1. rhombohedral Bi2Te2S (R-3m): PET-OMat-S+D3(BJ) (machine-learned potential) unit cell volume (hexagonal axes) 459.0 Å³, number of atoms in the cell 15
2. tetragonal LuCo2Ge2 (I4/mmm): PET-OMat-S (machine-learned potential) cell volume V (Z = 2) 154.4 Å³, volume per atom 15.44 Å³
3. TaW2Cr (Imm2): optPBE-vdW volume of the unit cell (Z = 2) 125.2 Å³, volume per atom 15.64 Å³
4. rhombohedral CrWO3(OH)3 (R3): DFT-r2SCAN cell volume V (hexagonal axes) 315.5 Å³, number of atoms in the cell 33
5. ZrSi2-type hafnium disilicide: PET-MAD-S 1.6 (machine-learned potential) cell volume (Z = 4) 193.3 Å³
6. tetragonal Ta3Se2 (I4/mmm): SCAN+rVV10 cell volume (10 atoms) 193.5 Å³
7. In4As3P (P-43m): GFN1-xTB (tight binding) unit cell volume 221.2 Å³, number of formula units Z 1
8. tetragonal Cu2InGaSe4 (I-4): MS0 unit cell volume 369.8 Å³, number of atoms in the cell 16, volume per atom 23.11 Å³
9. tetragonal Ga2AlAs3 (I-4m2): TPSS cell volume V (Z = 2) 279.4 Å³, volume per atom 23.28 Å³
10. BaS (P63/mmc): DFT-r2SCAN cell volume 133.1 Å³, number of atoms in the cell 4
11. MgHfIrAl (F-43m): DFT (LDA) volume of the unit cell (16 atoms) 251.5 Å³, volume per atom 15.72 Å³
12. rhombohedral Co4GeSi3 (R3): DFT-r2SCAN volume of the unit cell (hexagonal axes) 261.1 Å³, number of formula units Z 3